Calculated properties

- AlTa₂C MAX phase (P6₃/mmc): PBEsol with spin–orbit coupling phonon energy at 50% accumulation of the 77 K electrical resistivity 17 meV
- Sc₅AsS₄ (Immm): DFT (r2SCAN) phonon energy at 50% accumulation of the 77 K electrical resistivity 15 meV
- indium telluride In₂Te (P-3m1): DFT (r2SCAN) phonon energy at 50% accumulation of the 77 K electrical resistivity 8.0 meV
- breithauptite (NiSb): PBEsol with spin–orbit coupling phonon energy at 50% accumulation of the 77 K electrical resistivity 12 meV
- intermetallic Sc₆Rh₇Al₁₆ (Fm-3m): DFT (r2SCAN) phonon energy at 50% accumulation of the 77 K electrical resistivity 12 meV